Computed values

Within r2SCAN, Ca3GeO4Cl2 [No. 62] (T/K = 300) is found to have a lattice thermal conductivity along the a axis of 0.91 W/(m K), a κ_L,b of 1.7 W/(m K) and a κ_L along c of 1.3 W/(m K). Within r²SCAN+U, Ni2Te3O8 [No. 15] (remark: without LO-TO splitting) is found to have an ω_max(Γ) of 755 1/cm. PtAu2F8 [P-1] (at 300 K) was studied in r²SCAN+rVV10, where its frequency at 50% cumulative lattice thermal conductivity equals 38 1/cm and its frequency at 90% cumulative lattice thermal conductivity equals 127 1/cm. Within r²SCAN+U, Mn3O5B [No. 10] is found to have a Weiss temperature of 75 K. Within r2SCAN, Zn2NF [Pna21] is found to have a valence-band separation E_v1 − E_v2 of 0.00 eV. Within mBJ, ZnBaO2 [No. 152] (-0.8% (10-10) biaxial strain) is found to have a CBM effective mass of 0.46 mₑ. Within r2SCAN, InAl(BO3)2 [R-3] is found to have a vibrational free energy F_vib at T = 50 K of 106 meV/atom, a vibrational free energy F_vib at T = 100 K of 106 meV/atom, a vibrational free energy F_vib at T = 200 K of 101 meV/atom, a vibrational free energy F_vib at T = 298 K of 91 meV/atom, a vibrational free energy F_vib at T = 600 K of 32 meV/atom and a vibrational free energy F_vib at T = 1000 K of -95 meV/atom. Within HSE06, the (10-10) surface of InLaTeO6 [No. 149] (In termination above 2 O, from the bulk band edges) is found to have an E_vac − E_VBM of 7.29 eV.